Calculated properties

According to r2SCAN, Cu2Ga2S3Se (C2) has a hole effective mass at 28° from the normal to the ab plane of 0.43 m_0, an effective hole mass parallel to b of 0.95 m_0 and a m_h* (28° from a) of 1.7 m_0.

At the r2SCAN+rVV10 level, Na2Se4SrTh (P2/m) shows an electron density-of-states effective mass of 0.98 m_0, an electron effective density of states (Nc) at 300 K of 2.4e+19 per cm³, an energy offset of the second conduction band from the first of 0.82 eV, an effective mass of a hole (m*_h) of 1.7 m_0, a hole DOS effective mass of 5.4 m_0 and a N_v at 300 K of 3.1e+20 per cm³.